With PET-OMat-S (machine-learned potential), we obtain for B2Al4AsSb5 (P3m1) a cell volume (12 atoms) of 301.6 Å³.

Calculations on BaAg2Se2 (I4_1/amd) with DFT-HSE06 yield a unit cell volume of 603.6 Å³ and a number of atoms in the cell of 20.

Calculations on Pb3Ti2O7 (Imm2) with r2SCAN+rVV10 yield a unit cell volume of 331.7 Å³ and a number of atoms in the cell of 24.

With r2SCAN+D3(BJ), we obtain for monoclinic In2Ge2O7 a cell volume V of 287.1 Å³ and a number of formula units Z of 2.

Calculations on V2N (Pnnm) with PET-OMat-S (machine-learned potential) yield a unit cell volume (Z = 2) of 63.19 Å³.

With PET-MAD-S 1.6 (machine-learned potential), we obtain for β-Ga2O3 a cell volume of 210.1 Å³, a number of formula units Z of 4 and a volume per atom of 10.51 Å³.

With vdW-DF2, we obtain for Cs2K2NaLi3Te4 (Fmm2) a conventional cell volume of 1755 Å³ and a number of formula units Z of 4.

With DFT-HSE06, we obtain for BaHfF6 (Cmme) a volume of the conventional unit cell (32 atoms) of 482.2 Å³.

With PET-MAD-S 1.6 (machine-learned potential), we obtain for HfZr7C4N (R3m) a conventional cell volume (hexagonal axes) of 620.6 Å³ and a number of formula units Z of 3.

Calculations on Mn3Fe9Co2Ni (Cm) with MEAM (force field) yield a volume of the conventional unit cell of 352.1 Å³ and a number of atoms in the cell of 30.

With DFT-r2SCAN, we obtain for Sc3Ni8Zn5 (Pm-3m) a unit cell volume of 206.7 Å³ and a number of formula units Z of 1.

With DFT-r2SCAN, we obtain for SrPd2Zn (R-3m) a cell volume V (hexagonal axes, 36 atoms) of 691.9 Å³.

Calculations on MgGaB4 (Immm) with MACE-MPA-0 (machine-learned potential) yield a unit cell volume of 113.6 Å³, a number of formula units Z of 2 and a volume per atom of 9.466 Å³.

Calculations on CaCu4P2 (R-3m) with DFT-r2SCAN yield a cell volume (hexagonal axes, Z = 3) of 309.1 Å³ and a volume per atom of 14.72 Å³.

With DFT-r2SCAN, we obtain for AgIn2Bi (R3m) a cell volume (hexagonal axes) of 324.8 Å³, a number of formula units Z of 3 and a volume per atom of 27.07 Å³.

Calculations on Y3CH5 (P-62m) with SevenNet-l3i5 (machine-learned potential) yield a unit-cell volume (Z = 1) of 112.3 Å³ and a volume per atom of 12.48 Å³.

Calculations on TiGeSi4N8 (F-43m) with GFN1-xTB (tight binding) yield a unit cell volume (56 atoms) of 522.5 Å³.

Calculations on GeSe2 (I-42d) with PET-OMat-S (machine-learned potential) yield a cell volume V of 359.3 Å³, a number of formula units Z of 4 and a volume per atom of 29.94 Å³.

Calculations on ZrNbN2 (P-3m1) with PET-OMAD-S (machine-learned potential) yield a unit cell volume of 133.3 Å³, a number of formula units Z of 3 and a volume per atom of 11.11 Å³.

With DFT-r2SCAN, we obtain for PbTi2GeO6 (P4mm) a cell volume of 132.4 Å³ and a number of atoms in the cell of 10.

With r2SCAN+rVV10, we obtain for V5Cr (P6_3/mmc) a volume of the unit cell (Z = 2) of 158.4 Å³ and a volume per atom of 13.20 Å³.

Calculations on Lu2ZrInO (P4/mmm) with DFT-r2SCAN yield a unit cell volume of 96.81 Å³, a number of atoms in the cell of 5 and a volume per atom of 19.36 Å³.

With r2SCAN+U, we obtain for CeMo2SbO9 (C2/c) a unit cell volume (104 atoms) of 1748 Å³.

With MACE-MPA-0 (machine-learned potential), we obtain for PtGeO (Pca2_1) a unit cell volume of 174.8 Å³ and a number of formula units Z of 4.

Calculations on Si3C5 (P-43m) with DFT-PBEsol yield a unit cell volume of 73.07 Å³, a number of atoms in the cell of 8 and a volume per atom of 9.134 Å³.

With rev-vdW-DF2, we obtain for MnI2 (C2/m) a cell volume (Z = 2) of 195.9 Å³ and a volume per atom of 32.65 Å³.

Calculations on PbSi7 (Cmm2) with SCAN+rVV10 yield a unit-cell volume of 367.8 Å³ and a number of atoms in the cell of 16.

With MACE-MPA-0 (machine-learned potential), we obtain for cubic K3Sb (Fm-3m) a unit cell volume (Z = 4) of 599.4 Å³.

With DFT (LDA), we obtain for MgInAlTe4 (I-4) a unit cell volume (14 atoms) of 449.1 Å³ and a volume per atom of 32.08 Å³.

With r2SCAN+rVV10, we obtain for BiAuS2 (Cm) a volume of the conventional unit cell (16 atoms) of 389.0 Å³.

Calculations on LuAgGe (P-62m) with DFT-r2SCAN yield a unit cell volume (Z = 3) of 176.4 Å³.

With r2SCAN+rVV10, we obtain for Li5SbS (I4_1md) a unit cell volume (Z = 4) of 471.8 Å³ and a volume per atom of 16.85 Å³.